| crystal | symmetry | case | theory | result |
|---|---|---|---|---|
| Ca2PbCl6 | P-31m | - | r2SCAN+rVV10 | in-plane electron effective mass m*_ab 2.0 m_0; effective electron mass in the c direction 1.1 m_0 |
| GeWO4 | C2/m | - | HSE | average volume per atom 10 A^3/atom |
| Rb3Nb2AsSe11 | Cc | r2SCAN+rVV10 optimized structure | mTASK | theoretical bandgap 1.9 eV |
| Hf4IrZn3 | Pmmm | - | PET-MAD-S 1.6 (machine-learned potential) | formation enthalpy -0.4 eV per atom |